{"formula": "ZrHf2S2Se4", "sg": "C2/m", "case": "-3% biaxial (001) strain at constant perpendicular cell length", "xc": "optB88-vdW", "theoretical bandgap energy [eV]": 0.22}
{"formula": "Bi2GdO4Cl", "sg": "P4/mmm", "xc": "r2SCAN meta-GGA", "shear modulus μ [GPa]": 38.3, "Young's modulus [GPa]": 98.4, "Poisson coefficient": 0.28, "crystallographic density Dx [g cm⁻³]": 8.23, "modulus of hydrostatic compression [GPa]": 68.3, "A^U": 2.1}